DFT results

Compound & Space group & System & Functional & Remark & Result \\
\hline
RbNaPb2As2 & P3m1 & - & r²SCAN+rVV10 shifted to the HSE06 gap & - & refractive index at long wavelengths 3.45; electronic permittivity 11.9; refractive index at 589 nm 4.18; birefringence at long wavelengths 0.362; birefringence at 589 nm 1.023; onset of direct absorption at 1 per μm 0.78 eV \\
Pd3Zn3Al2 & P-62m & - & r²SCAN & - & absorption of a small sphere in water (400 to 700 nm) 18 μm²/μm³; absorption of a small sphere in water (700 to 1350 nm) 6.6 μm²/μm³ \\
BaPF$_{7}$ & P-1 & H interstitial & r²SCAN with HSE06 band edges & - & zero phonon line (hole capture at charge -1) 5.15 eV; relaxation energy (hole capture at charge -1) 2.89 eV; mean phonon energy (hole capture at charge -1) 49 meV; lower bound on the Huang Rhys factor (hole capture at charge -1) 58.5; classical barrier to nonradiative capture (hole capture at charge -1) 0.44 eV; emission peak if radiative (hole capture at charge -1) 2.26 eV \\
Co$_{6}$MoV & P-6m2 & - & r²SCAN & - & site moments (V) -1.00 μB; site moments (Mo) -0.39 μB \\
Sb6S2Te7 & C2/m & - & PBEsol+D3(BJ) & - & theoretical widest gap near the Fermi level 0.203 eV; theoretical gap between filled and empty levels 0.203 eV \\
ScY$_{5}$S$_{6}$ & C2/m & - & r²SCAN & - & elastic constant (C44) 80.6 GPa; elastic constant (C55) 79.2 GPa; elastic constant (C66) 53.5 GPa; elastic constant (C15) -36.6 GPa; elastic constant (C25) 36.8 GPa; elastic constant (C35) 0.5 GPa \\
Pt$_{5}$NiTi$_{6}$ & C2/m & - & r²SCAN & - & electrons per atom (filled shells, Ti 3d) 2.9; band centre from the Fermi level (filled shells, Ti 3d) -2.11 eV; electrons per atom (filled shells, Ni 3d) 8.8; band centre from the Fermi level (filled shells, Ni 3d) -2.06 eV; electrons per atom (filled shells, Pt 5d) 8.9; band centre from the Fermi level (filled shells, Pt 5d) -4.25 eV \\
In$_{2}$Ag$_{2}$S$_{3}$Te & C2 & - & SG4 & - & lowest optical phonon at the zone centre (negative if imaginary) 21.95 cm⁻¹ \\
Sn$_{6}$EuNa$_{8}$ & P2$_{1}$/m & - & r²SCAN & - & electrons per atom (filled shells, Sn 5p) 3.2; band centre from the Fermi level (filled shells, Sn 5p) -1.87 eV \\
Zn$_{2}$HgRb$_{2}$Br$_{6}$ & P-1 & - & r²SCAN+rVV10 & - & quadrupole coupling size (Zn) 15.9 MHz; highest NQR line (Zn) 4.37 MHz \\
amorphous Ta0.6Zn0.4O1.63N0.18 on Ge & - & - & r²SCAN with hybrid band edges & a learned potential made the glass; this method failed its lab check & electron barrier 1.821 eV; hole barrier 2.585 eV \\
ordered Na$_{0.5}$Li$_{0.5}$Te$_{0.5}$S$_{1.5}$ & P2$_1$/m & - & r²SCAN & - & mean electron mass 0.34 electron masses \\